DFT results

crystal & symmetry & theory & remark & total magnetic moment [μB per formula unit] \\
\hline
Rh₇Mg₄As₆ & Im3̄m & r2SCAN & - & 0.00 \\
MnPCl₇ & P6₃ & r²SCAN+U & - & 0.00 \\
Sn₃PtTi₁₂ & Pmmm & r2SCAN & - & 0.89 \\
Ir₁₆NiSi₁₅ & Cm & r2SCAN & the magnetic order is undecided & 1.33 \\
Zr3ON3Br & Cmcm & r²SCAN+rVV10 & - & 0.00 \\
MnCdAgF₆ & C2/c & r2SCAN & another spin order may be lower & 4.00 \\
Ir₂FeCr & P2/m & PBEsol & another spin order may be lower & 1.01 \\
MnNaAs & P4/nmm & HSEsol & - & 0.00 \\
CoSc₂Mg & P4/mmm & mBEEF & - & 1.04 \\
Cr₆Fe₇ & R3̄m & r2SCAN & doubtful; another spin order may be lower & 21.67 \\
Al₇Mg₅Sc₈ & R3̄m & PBE & - & 0.00 \\
MnLiAs & P4/nmm & PBEsol & not the ground state & 1.63 \\